Calculated properties

Ba2LaTaO6 (space group P21/c); DFT (r2SCAN); cell volume: 323.8 Å³; number of formula units Z: 2
GePb₃Sn₂ (space group P3m1, #156); DFT (r2SCAN); cell volume (Z = 1): 218.0 Å³
Be₇Cu₁₅NaSi₈Te₃₂Zn (space group P1, #1); r2SCANh; cell volume: 1638 Å³; number of atoms in the cell: 64
Sr2TiSnO6 (space group Fm-3m); DFT (PBEsol); cell volume: 503.1 Å³; number of formula units Z: 4
Ca₃₃GeMn₄O₃₈ (space group R3, #146); r2SCAN+U; cell volume (hexagonal axes, Z = 3): 3078 Å³
NbRhZr₂ (space group P4/mmm, #123); DFT (r2SCAN); cell volume (Z = 1): 75.61 Å³
half-Heusler GeInLi (space group F4̄3m, #216); DFT (PBEsol); cell volume (12 atoms): 248.8 Å³
BaCOTi (space group P3m1, #156); DFT (PBEsol); cell volume (Z = 1): 73.17 Å³; volume per atom: 18.29 Å³
AcPO4 (space group I41/a); DFT (r2SCAN); cell volume (Z = 4): 317.8 Å³
AuZnZr₂ (space group I4/mmm, #139); DFT (LDA); cell volume: 141.8 Å³; number of atoms in the cell: 8
As₂Ca₂Cl₂MgZn (space group P3m1, #156); hybrid DFT (HSE06); cell volume: 210.5 Å³; number of formula units Z: 1
ScAlRh2 (space group Fm-3m); mBEEF; cell volume (Z = 4): 235.0 Å³
Ag₂Cl₂F₂Hg (space group C2/m, #12); DFT (r2SCAN); cell volume (Z = 2): 280.0 Å³; volume per atom: 20.00 Å³
Mn₃O₈P₂ (space group P1̄, #2); r2SCAN+U; cell volume: 157.4 Å³; number of formula units Z: 1
Cu₂Zn (space group Fm3̄m, #225); DFT (r2SCAN); cell volume: 1308 Å³; number of formula units Z: 36; volume per atom: 12.11 Å³
MgTe₅Zn₄ (space group R3m, #160); PBE+D3; cell volume (hexagonal axes): 904.1 Å³; number of formula units Z: 3; volume per atom: 30.14 Å³
Ba2FeLi (space group R3m); DFT (r2SCAN); cell volume (hexagonal axes): 496.5 Å³; number of formula units Z: 3
Al₃CoCu (space group P3m1, #156); DFT (PBE); cell volume (Z = 1): 71.20 Å³
CoGe₃Pt₃Si (space group Pm, #6); MACE-MPA-0 (machine-learned potential); cell volume: 123.9 Å³; number of atoms in the cell: 8
Eu2SiO4 (space group P21/c); DFT (r2SCAN); cell volume (28 atoms): 387.2 Å³
GeO₄Sn (space group P2₁/c, #14); DFT (r2SCAN); cell volume (12 atoms): 127.6 Å³; volume per atom: 10.63 Å³
B₂Fe₅Ge (space group I4/mcm, #140); DFT (r2SCAN); cell volume (32 atoms): 328.3 Å³
CoO₅PuSr (space group C2/c, #15); r2SCAN+U; cell volume: 486.4 Å³; number of atoms in the cell: 32
rocksalt OSr (space group Fm3̄m, #225); DFT (LDA); cell volume: 130.9 Å³; number of formula units Z: 4
CrMo₄N₄Ta₂W (space group I4mm, #107); DFT (PBEsol); cell volume (Z = 2): 282.3 Å³; volume per atom: 11.76 Å³
TaNbMo12 (space group R-3); PET-OMat-S (machine-learned potential); cell volume (hexagonal axes): 676.4 Å³; number of formula units Z: 3
BaIr₂Sn₂ (space group I4/mmm, #139); PET-OMAD-S (machine-learned potential); cell volume: 231.6 Å³; number of atoms in the cell: 10
In₃N₂PSc₆ (space group C2/m, #12); DFT (r2SCAN); cell volume: 447.7 Å³; number of formula units Z: 2
AgNi₂Sn (space group Cmcm, #63); MACE-MPA-0 (machine-learned potential); cell volume: 237.6 Å³; number of formula units Z: 4
Au₂LaMgZn₂ (space group P3̄m1, #164); DFT (r2SCAN); cell volume: 122.8 Å³; number of atoms in the cell: 6
Ce₂S₆Ta (space group P2₁/c, #14); DFT (r2SCAN); cell volume (Z = 2): 403.7 Å³; volume per atom: 22.43 Å³
N₆Si₂Ti₃ (space group R3̄m, #166); DFT (r2SCAN); cell volume (hexagonal axes, Z = 3): 332.6 Å³